DFT results

r²SCAN-L predicts that rhombohedral scandium(III) oxide (Sc2O3) [R-3c] has a volume of the unit cell (hexagonal axes, Z = 6) of 351.6 Å³.
r²SCAN+U predicts that tetragonal ZnNi2Co2O5 [I4/mmm] has a volume of the unit cell of 189.4 Å³ and a number of atoms in the cell of 20.
MACE-MPA-0 (machine-learned potential) predicts that orthorhombic Fe3PtMn2 [Cmmm] has a volume of the unit cell of 148.7 Å³ and a number of atoms in the cell of 12.
HISS gives monoclinic CaFeOS [P2_1] a volume of the unit cell of 143.0 Å³, a number of atoms in the cell of 8 and a volume per atom of 17.88 Å³.
r²SCAN+U gives Li2Ni2PtO6 [C2/m] a volume of the unit cell (22 atoms) of 216.7 Å³.
r²SCAN predicts that triclinic KSn(SO4)F [P-1] has a volume of the unit cell (16 atoms) of 266.2 Å³ and a volume per atom of 16.64 Å³.
PET-MAD-S 1.6 (machine-learned potential) predicts that cubic LiCu3TiTe4 [P-43m] has a volume of the unit cell (Z = 1) of 226.1 Å³ and a volume per atom of 25.12 Å³.
PET-OMat-S (machine-learned potential) gives tetragonal BeCo2Si [P4/mmm] a volume of the unit cell (4 atoms) of 38.49 Å³.
r²SCAN gives tetragonal Sr2Rh4PdSn3 [P-4m2] a volume of the unit cell of 214.2 Å³ and a number of atoms in the cell of 10.
r²SCAN+rVV10 gives monoclinic C6H10N8S2 [C2/c] a volume of the unit cell of 1054 Å³, a number of atoms in the cell of 104 and a volume per atom of 10.13 Å³.
GGA-PBEsol predicts that triclinic KAgHgS2 [P1] has a volume of the unit cell (Z = 4) of 530.6 Å³ and a volume per atom of 26.53 Å³.
PET-OMat-S (machine-learned potential) predicts that monoclinic Nb2WHfO8 [C2/m] has a volume of the unit cell (Z = 2) of 301.7 Å³.
PET-OMat-S (machine-learned potential) gives orthorhombic Nb2Ni5Pd5 [Pmmm] a volume of the unit cell (12 atoms) of 165.9 Å³.
r²SCAN gives hexagonal LaCuP [P6_3/mmc] a volume of the unit cell (Z = 2) of 120.1 Å³.
r²SCAN gives rhombohedral HgBe4TeSe3 [R3m] a volume of the unit cell (hexagonal axes) of 1601 Å³ and a number of atoms in the cell of 81.
r²SCAN predicts that BaIrO2 [Cmcm] has a volume of the unit cell (16 atoms) of 276.6 Å³.
MACE-MPA-0 (machine-learned potential) predicts that Nb4Co3Ir [Pm] has a volume of the unit cell (8 atoms) of 121.0 Å³ and a volume per atom of 15.13 Å³.
GGA-PBEsol gives monoclinic ordered Sn0.25Ge0.375Si0.375 [Cm] a volume of the unit cell (32 atoms) of 779.0 Å³.
WC predicts that hexagonal LiCdSb [P6_3mc] has a volume of the unit cell (Z = 2) of 140.8 Å³.
GGA-PBEsol predicts that tetragonal KBaAgVSe4 [I-4] has a volume of the unit cell (16 atoms) of 447.2 Å³ and a volume per atom of 27.95 Å³.
r²SCAN+rVV10 predicts that cubic MgNbCo2 [Fm-3m] has a volume of the unit cell (Z = 4) of 216.7 Å³ and a volume per atom of 13.54 Å³.
optB86b-vdW predicts that CdCl2-type NiI2 [R-3m] has a volume of the unit cell (hexagonal axes, Z = 3) of 253.2 Å³ and a volume per atom of 28.13 Å³.
GGA-PBE gives kotoite (Mg3B2O6) a volume of the unit cell of 210.0 Å³ and a number of atoms in the cell of 22.
GGA-PBEsol predicts that Ni2AgS4 [P2/m] has a volume of the unit cell of 231.5 Å³ and a number of atoms in the cell of 14.
LAK gives orthorhombic Ca2MgP2 [Ibam] a volume of the unit cell (Z = 4) of 472.2 Å³ and a volume per atom of 23.61 Å³.
PET-OMat-S (machine-learned potential) gives ZrPd6In [P4/mmm] a volume of the unit cell of 131.2 Å³ and a number of atoms in the cell of 8.
r²SCAN+U gives BaCa2WO6 [R3] a volume of the unit cell (hexagonal axes) of 427.2 Å³ and a number of atoms in the cell of 30.
r²SCAN predicts that triclinic CuCd2As2O8 [P-1] has a volume of the unit cell (13 atoms) of 177.4 Å³.
SevenNet-l3i5 (machine-learned potential) gives orthorhombic ScPt [Cmcm] a volume of the unit cell (Z = 4) of 153.1 Å³ and a volume per atom of 19.14 Å³.
GGA-PBEsol gives Ba2EuSb2 [P-3m1] a volume of the unit cell (Z = 1) of 199.3 Å³.
GGA-PBEsol gives rocksalt zinc monoxide a volume of the unit cell (8 atoms) of 78.09 Å³ and a volume per atom of 9.761 Å³.
r²SCAN predicts that Cu2ZnGeTeS3 [Cm] has a volume of the unit cell (Z = 2) of 327.4 Å³.